Formula; Symmetry; Method; Remark; Result
TaCuNiAl; P4mm; DFT (PBEsol); -; "conventional cell volume 52.78 Å³; number of formula units Z 1"
Ag2BaGeSSe3; P1; r2SCAN meta-GGA; -; "conventional cell volume 210.5 Å³; number of formula units Z 1"
SnPAsO6; P312; HISS; -; "conventional cell volume 103.0 Å³; number of atoms in the cell 9"
Zn4CdS5; Imm2; r²SCAN+D3(BJ); -; "conventional cell volume 405.8 Å³; number of formula units Z 2; volume per atom 20.29 Å³"
SnBa2As2S6; P-3; r2SCAN meta-GGA; -; "conventional cell volume 308.4 Å³; number of atoms in the cell 11"
Sr6NaN3I4; R-3m; r²SCAN+rVV10; -; "conventional cell volume (hexagonal axes) 1141 Å³; number of formula units Z 3"
GaB2AsSb2; Imm2; PET-OMat-S (machine-learned potential); -; conventional cell volume (12 atoms) 240.0 Å³
GeTe; P6_3/mmc; PW91; -; "conventional cell volume 111.0 Å³; number of atoms in the cell 4; volume per atom 27.76 Å³"
SnTi3Ba4O12; R3m; rigid-ion Morse (force field); doubtful; "conventional cell volume (hexagonal axes, 60 atoms) 786.8 Å³; volume per atom 13.11 Å³"
Ni2PtAl3; P3m1; DFT (PBEsol); -; "conventional cell volume 80.10 Å³; number of atoms in the cell 6"
MgZnTiSnO6; R3; rigid-ion Morse (force field); -; conventional cell volume (hexagonal axes, 30 atoms) 326.7 Å³
InZn3Pt4Mg4; P-43m; r2SCAN meta-GGA; -; "conventional cell volume (12 atoms) 229.5 Å³; volume per atom 19.13 Å³"
ReMg4N5; I-4; r2SCAN meta-GGA; -; "conventional cell volume 260.6 Å³; number of formula units Z 2"
Pt2CaNaGe; C2; r2SCAN meta-GGA; -; conventional cell volume (Z = 4) 409.4 Å³
GaInP2; P3m1; DFT (PBE); -; "conventional cell volume 94.98 Å³; number of formula units Z 1"
WNbS3Se; P3m1; PBE+D3(BJ); -; "conventional cell volume (Z = 1) 111.5 Å³; volume per atom 18.59 Å³"
CaCN2; R-3m; MACE-MPA-0 (machine-learned potential); -; "conventional cell volume (hexagonal axes) 180.7 Å³; number of atoms in the cell 12"
SnPbLa2O6; R-3; SevenNet-0 (machine-learned potential); -; "conventional cell volume (hexagonal axes) 496.4 Å³; number of formula units Z 3"
AlGaNi4La2; P-3m1; r2SCAN meta-GGA; -; "conventional cell volume 146.8 Å³; number of atoms in the cell 8"
LaMg5Cu2; Immm; r2SCAN meta-GGA; -; "conventional cell volume 348.0 Å³; number of atoms in the cell 16"
Cu2Tl2GeTe4; Fmm2; HSEsol; -; conventional cell volume (36 atoms) 961.9 Å³
NiMgP; P-6m2; HSE06 hybrid DFT; -; "conventional cell volume 43.53 Å³; number of atoms in the cell 3"
WSnTe8; P422; PET-OMat-S (machine-learned potential); -; "conventional cell volume 345.1 Å³; number of formula units Z 1"
C56H62Sn2; P-1; PET-OMat-S+D3(BJ) (machine-learned potential); -; conventional cell volume (Z = 1) 1111 Å³